Within PET-OMat-S (machine-learned potential), TiCoSi (No. 189) is found to have a cell volume V (9 atoms) of 116.7 Å³.

Al₂SeS (No. 160) was studied in DFT-r2SCAN, where its volume of the conventional unit cell (hexagonal axes) equals 291.6 Å³ and its number of formula units Z equals 3.